Calculated properties

RuBr2F in Immm, #71
functional: r2SCAN
photon-energy span of the optically clear window above the lowest-lying plasmon mode: 1.04 eV
width of the energy window where the principal components of Re ε differ in sign: 0.77 eV
C*: 4
lightness L*: 53
redness (a*): -2
CIELAB b*: 3

NaCu2S2 in Pnnm, #58
functional: r2SCAN
photon-energy span of the optically clear window above the lowest-lying plasmon mode: 0.14 eV
width of the energy window where the principal components of Re ε differ in sign: 1.24 eV
C*: 26
lightness L*: 48
redness (a*): 20
CIELAB b*: 16